MS1 predicts that Hf6FeCo2N6 (space group Fmmm) (remark: another spin order may be lower) has a total magnetic moment of 1.41 μB per formula unit.

DFT-r2SCAN predicts that rock-salt mercury selenide (space group Fm3̄m) has a total magnetic moment of 0.00 μB per formula unit.

DFT-r2SCAN gives Eu₂Ge (space group Pnma) a total magnetic moment of 14.00 μB per formula unit.

DFT-PBE gives LaO₆Ti₂Y (space group P3̄m1) a total magnetic moment of 0.36 μB per formula unit.

vdW-DF-cx gives AuNiZn (space group P4mm) a total magnetic moment of 0.00 μB per formula unit.

DFT-r2SCAN gives CrCu₂S₄ (space group Imma) a total magnetic moment of 0.00 μB per formula unit.

DFT-r2SCAN predicts that Ba₃MoS₆ (space group P1) has a total magnetic moment of 0.00 μB per formula unit.

DFT-r2SCAN gives CuNiF4 (space group P21/c) a total magnetic moment of 0.00 μB per formula unit.

DFT-r2SCAN gives B2 TiRu (space group Pm-3m) a total magnetic moment of 0.00 μB per formula unit.

DFT (LDA) predicts that Co₄In₃Y₂ (space group P3̄m1) (remark: another spin order may be lower) has a total magnetic moment of 3.04 μB per formula unit.

revPBE predicts that B2 cobalt monosilicide has a total magnetic moment of 0.65 μB per formula unit.

DFT (LDA) gives Sr2VInAl2S8 (space group P-42m) (remark: another spin order may be lower) a total magnetic moment of 2.00 μB per formula unit.

DFT-r2SCAN predicts that Zr3Ni (space group Pnma) has a total magnetic moment of 0.00 μB per formula unit.

DFT-r2SCAN gives CrSe₃Tb (space group Pnma) (remark: 4f moments left out; the magnetic order is undecided) a total magnetic moment of 0.00 μB per formula unit.

DFT-r2SCAN gives Hf₂NZn (space group Cmcm) a total magnetic moment of 0.00 μB per formula unit.

r²SCAN+rVV10 gives Be₂K₂S₄Te (space group C2/m) a total magnetic moment of 0.00 μB per formula unit.

PBE+U predicts that Mn₃O₉Sn₂ (space group Cc) (remark: another spin order may be lower) has a total magnetic moment of 9.00 μB per formula unit.

r²SCAN+U predicts that F₆TiV (space group P1̄) has a total magnetic moment of 3.00 μB per formula unit.

r²SCAN+U gives K₂Fe(SO₄)₂·2H₂O (space group P1̄) a total magnetic moment of 0.00 μB per formula unit.

DFT-r2SCAN gives cubic double perovskite Ba₂O₆UZn a total magnetic moment of 0.00 μB per formula unit.

DFT-r2SCAN gives BeCs₈O₁₆Ti₄Zn₃ (space group I4̄) a total magnetic moment of 0.00 μB per formula unit.

DFT-PBE gives Au₂Mg₂U (space group I4/mmm) a total magnetic moment of 0.00 μB per formula unit.

LAK predicts that hexagonal manganese antimonide has a total magnetic moment of 3.56 μB per formula unit.

DFT-PBE predicts that Ta3CoGe (space group Pmc21) has a total magnetic moment of 0.00 μB per formula unit.

DFT-HSE06 gives Co₂MnRh₅ (space group I4/mmm) (remark: another spin order may be lower) a total magnetic moment of 10.85 μB per formula unit.

WC predicts that Fe₂GeNi₉ (space group P4/mmm) (remark: another spin order may be lower) has a total magnetic moment of 10.16 μB per formula unit.

DFT-r2SCAN gives Cl₅F₃Ni₂ (space group Cm) (remark: not the ground state; doubtful) a total magnetic moment of 2.0 μB per formula unit.

DFT-r2SCAN predicts that CuH₃K (space group I4/mmm) has a total magnetic moment of 0.00 μB per formula unit.

r²SCAN+rVV10 gives TaAs (tantalum arsenide) (space group I4₁md) a total magnetic moment of 0.00 μB per formula unit.

r²SCAN+rVV10 predicts that Br₃NTh₂ (space group C2/m) has a total magnetic moment of 0.00 μB per formula unit.

DFT-PBEsol gives CrCs₃F₁₂V₂ (space group Amm2) (remark: another spin order may be lower) a total magnetic moment of 7.00 μB per formula unit.

r²SCAN+U predicts that RbCr4O8 (space group I4/m) has a total magnetic moment of 9.00 μB per formula unit.